Calculated properties

## MgZnSi2As4 (space group Pc)
PET-OMat-S (machine-learned potential) results
lowest ω_opt(Γ) (< 0 if imaginary): 55.40 cm^-1

## CaNb2O6 (space group C2/m), n-type conduction
r2SCAN with spin–orbit coupling results
S at carrier concentration 1e+18 cm⁻³ and T = 900 K: -747 μV/K
S at carrier concentration 1e+19 cm⁻³ and T = 900 K: -549 μV/K
S at carrier concentration 1e+20 cm⁻³ and T = 900 K: -354 μV/K
S at carrier concentration 1e+21 cm⁻³ and T = 900 K: -176 μV/K